derived from HSE06, and from the study of self-trapping (r²SCAN+rVV10, with the carrier's self-interaction removed), with any spin-orbit correction predicts that Te24O49 (space group P1) has a theoretical conduction band minimum relative to the small hole polaron level, with any spin-orbit correction to Eg of 1.56 eV.
derived from HSE06, and from the study of self-trapping (r²SCAN, with the carrier's self-interaction removed), with any spin-orbit correction predicts that brownmillerite-type Ca2Al2O5 has a theoretical conduction band minimum relative to the small hole polaron level, with any spin-orbit correction to Eg of 3.73 eV.
derived from HSE06, and from the study of self-trapping (r²SCAN+rVV10, with the carrier's self-interaction removed), with any spin-orbit correction predicts that Rb31Ga(BF4)2Br24Cl6 (space group Cmm2, #35) has a theoretical conduction band minimum relative to the small hole polaron level, with any spin-orbit correction to Eg of 1.72 eV.
derived from HSE06, and from the study of self-trapping (r²SCAN, with the carrier's self-interaction removed), with any spin-orbit correction predicts that Li12Nb4O15(O2) (space group Cm, #8) has a theoretical conduction band minimum relative to the small hole polaron level, with any spin-orbit correction to Eg of 2.42 eV.